crystal	symmetry	system	functional	remark	result
Sr3B2S6	C2/c, #15	B on the S site, 8f site at (0.22, 0.31, 0.78)	r2SCAN with HSE06 band edges	further charges may be stable	(3+/2+) defect level above the top of the valence band 0.55 eV; (3+/2+) defect level below the bottom of the conduction band 2.75 eV
ZnSb2O4	P42/mbc	Zn on Sb's site	r2SCAN with HSE06 band edges	-	(0/−) defect level above the top of the valence band 1.05 eV; (0/−) defect level below the bottom of the conduction band 2.57 eV
4H-SiC	-	Ti-P pair (Ti_{Si}–P_{Si})	hybrid DFT (HSE06)	-	(+/0) defect level above the top of the valence band 2.44 eV; (+/0) defect level below the bottom of the conduction band 0.70 eV
WScN3	P21/m, #11	vacant W site	r2SCAN with HSE06 band edges	further charges may be stable	(2+/0) defect level above the top of the valence band 1.27 eV; (2+/0) defect level below the bottom of the conduction band 1.31 eV; (0/−) defect level above the top of the valence band 2.06 eV
Cu2ZnSiTe3S	Cm	Cu vacancy	hybrid DFT (HSE06)	-	(0/−) defect level above the top of the valence band 0.03 eV; (0/−) defect level below the bottom of the conduction band 1.07 eV
TaLiO3	Pnma, #62	W atom occupying a Ta lattice site	hybrid DFT (HSE06)	-	(+/0) defect level above the top of the valence band 3.17 eV; (+/0) defect level below the bottom of the conduction band 1.07 eV; (0/−) defect level above the top of the valence band 4.05 eV; (0/−) defect level below the bottom of the conduction band 0.19 eV
CsAg5Te3	P42/mnm	Sr on Ag's site, site 4g at 0.18 0.82 0	hybrid DFT (HSE06)	-	(+/0) defect level above the top of the valence band 0.51 eV; (+/0) defect level below the bottom of the conduction band 0.01 eV
Zn2As2O7	C2/c, #15	Mo atom occupying an As lattice site, 8f site at (0.07, 0.48, 0.87)	r2SCAN with HSE06 band edges	-	(+/0) defect level above the top of the valence band 3.20 eV; (+/0) defect level below the bottom of the conduction band 0.99 eV
monoclinic HfO2	P21/c	N on O's site next to Y on Hf's site	DFT (r2SCAN)	the host may rearrange around N_O–Y_Hf(+2)	(3+/2+) defect level above the top of the valence band 0.71 eV
PbRb2O3	Pnma, #62	Cr atom occupying a Pb lattice site	DD-RSH-CAM	further charges may be stable	(+/0) defect level above the top of the valence band 3.86 eV; (+/0) defect level below the bottom of the conduction band 0.39 eV
Ga2ZnSe4	P-42m, #111	H interstitial	DD-RSH-CAM	-	(+/−) defect level above the top of the valence band 2.19 eV; (+/−) defect level below the bottom of the conduction band 0.41 eV
β-Ga2O3	-	N-Ca pair (N_{O}–Ca_{Ga})	hybrid DFT (HSE06)	Ca_Ga–N_O(+1) has rearranged away from the named sites; the host may rearrange around Ca_Ga–N_O(+1)	(3+/+) defect level above the top of the valence band 1.18 eV; (3+/+) defect level below the bottom of the conduction band 3.01 eV; (+/−) defect level above the top of the valence band 2.24 eV; (+/−) defect level below the bottom of the conduction band 1.94 eV